Computed values

Compound & Theory & Remark & Zero-frequency dielectric constant \\
\hline
amorphous Si56La29Al15 oxide & r2SCAN & a learned potential made the glass & 10.126 \\